* orthorhombic ScHfNi₂Ga₄ (space group Amm2): DFT-r2SCAN free-carrier plasma energy without interband screening 3.59 eV, lowest principal unscreened plasma frequency 2.15 eV, energy of the lowest plasmon mode 15.25 eV, solar-weighted absorptance of an optically thick sample 46 %, luminous transmittance of a 10 nm thick film 24 %, width of the energy range where the principal components of Re ε differ in sign 0.00 eV
* GdSiI (space group P-3m1): r2SCAN+rVV10 free-carrier plasma energy without interband screening 3.58 eV, lowest principal unscreened plasma frequency 0.41 eV, energy of the lowest plasmon mode 16.08 eV, solar-weighted absorptance of an optically thick sample 53 %, width of the energy range where the principal components of Re ε differ in sign 1.15 eV
* orthorhombic Fe₂Co₃Al (space group Cmmm): DFT-r2SCAN free-carrier plasma energy without interband screening 5.58 eV, lowest principal unscreened plasma frequency 5.40 eV, energy of the lowest plasmon mode 17.44 eV, solar-weighted absorptance of an optically thick sample 42 %, luminous transmittance of a 10 nm thick film 20 %, width of the energy range where the principal components of Re ε differ in sign 0.00 eV
* tetragonal ZrNi₄Ge₂ (space group P4₂/mnm): DFT-r2SCAN free-carrier plasma energy without interband screening 3.04 eV, lowest principal unscreened plasma frequency 2.87 eV, energy of the lowest plasmon mode 18.27 eV, localized surface plasmon resonance quality factor −ε1/ε2 at 633 nm 0.33, solar-weighted absorptance of an optically thick sample 40 %, luminous transmittance of a 10 nm thick film 30 %
* tetragonal Sr₂PdCu₃Ge₄ (space group P-4m2): DFT-r2SCAN free-carrier plasma energy without interband screening 5.33 eV, lowest principal unscreened plasma frequency 3.32 eV, energy of the lowest plasmon mode 2.79 eV, width of the transparency window above the plasmon 0.00 eV, localized surface plasmon resonance quality factor −ε1/ε2 at 633 nm 1.1, solar-weighted absorptance of an optically thick sample 33 %
* hexagonal Pt₃In (space group P6₃/mmc): DFT-r2SCAN free-carrier plasma energy without interband screening 3.95 eV, lowest principal unscreened plasma frequency 3.35 eV, energy of the lowest plasmon mode 21.94 eV, localized surface plasmon resonance quality factor −ε1/ε2 at 633 nm 0.03, solar-weighted absorptance of an optically thick sample 35 %, luminous transmittance of a 10 nm thick film 17 %
* hexagonal LaMg₄Ag (space group P-62m): DFT-r2SCAN free-carrier plasma energy without interband screening 3.20 eV, lowest principal unscreened plasma frequency 2.35 eV, energy of the lowest plasmon mode 10.47 eV, localized surface plasmon resonance quality factor −ε1/ε2 at 633 nm 0.71, solar-weighted absorptance of an optically thick sample 33 %, luminous transmittance of a 10 nm thick film 30 %
* orthorhombic Pd₆Cu₅S (space group Immm): DFT-r2SCAN free-carrier plasma energy without interband screening 3.18 eV, lowest principal unscreened plasma frequency 2.91 eV, localized surface plasmon resonance quality factor −ε1/ε2 at 633 nm 0.28, solar-weighted absorptance of an optically thick sample 38 %, luminous transmittance of a 10 nm thick film 25 %, width of the energy range where the principal components of Re ε differ in sign 0.00 eV
* tetragonal Nb₂Ni₂Zn (space group P4/mbm): DFT-r2SCAN free-carrier plasma energy without interband screening 3.40 eV, lowest principal unscreened plasma frequency 3.29 eV, energy of the lowest plasmon mode 16.33 eV, solar-weighted absorptance of an optically thick sample 41 %, luminous transmittance of a 10 nm thick film 15 %, width of the energy range where the principal components of Re ε differ in sign 0.00 eV
* La3Pd2Zn4 (space group C2/m): DFT-r2SCAN free-carrier plasma energy without interband screening 3.85 eV, lowest principal unscreened plasma frequency 3.28 eV, energy of the lowest plasmon mode 11.76 eV, localized surface plasmon resonance quality factor −ε1/ε2 at 633 nm 1.3, solar-weighted absorptance of an optically thick sample 32 %, luminous transmittance of a 10 nm thick film 43 %
* orthorhombic Nb₇B₄C₄ (space group Immm): DFT-r2SCAN free-carrier plasma energy without interband screening 3.81 eV, lowest principal unscreened plasma frequency 1.91 eV, energy of the lowest plasmon mode 23.22 eV, solar-weighted absorptance of an optically thick sample 43 %, luminous transmittance of a 10 nm thick film 17 %, width of the energy range where the principal components of Re ε differ in sign 0.00 eV
* rhombohedral MgAg₁₂Al₆ (space group R-3): DFT-r2SCAN free-carrier plasma energy without interband screening 5.56 eV, lowest principal unscreened plasma frequency 5.34 eV, energy of the lowest plasmon mode 9.32 eV, localized surface plasmon resonance quality factor −ε1/ε2 at 633 nm 0.85, solar-weighted absorptance of an optically thick sample 24 %, luminous transmittance of a 10 nm thick film 23 %
* tetragonal WMnRh₆ (space group P4/mmm): DFT-r2SCAN free-carrier plasma energy without interband screening 5.58 eV, lowest principal unscreened plasma frequency 5.05 eV, energy of the lowest plasmon mode 9.56 eV, localized surface plasmon resonance quality factor −ε1/ε2 at 633 nm 0.02, solar-weighted absorptance of an optically thick sample 31 %, luminous transmittance of a 10 nm thick film 8 %
* Ag5InSn2 (space group I4/mmm): DFT-r2SCAN free-carrier plasma energy without interband screening 7.18 eV, lowest principal unscreened plasma frequency 7.08 eV, energy of the lowest plasmon mode 10.63 eV, localized surface plasmon resonance quality factor −ε1/ε2 at 633 nm 1.1, solar-weighted absorptance of an optically thick sample 21 %, luminous transmittance of a 10 nm thick film 21 %
* orthorhombic Sr₆Au₅P (space group Immm): DFT-r2SCAN free-carrier plasma energy without interband screening 3.18 eV, lowest principal unscreened plasma frequency 2.56 eV, energy of the lowest plasmon mode 9.76 eV, localized surface plasmon resonance quality factor −ε1/ε2 at 633 nm 0.30, solar-weighted absorptance of an optically thick sample 48 %, luminous transmittance of a 10 nm thick film 45 %
* orthorhombic Ca₃MgSn (space group Cmcm): DFT-r2SCAN free-carrier plasma energy without interband screening 2.87 eV, lowest principal unscreened plasma frequency 1.93 eV, energy of the lowest plasmon mode 10.99 eV, localized surface plasmon resonance quality factor −ε1/ε2 at 633 nm 0.19, solar-weighted absorptance of an optically thick sample 46 %, luminous transmittance of a 10 nm thick film 29 %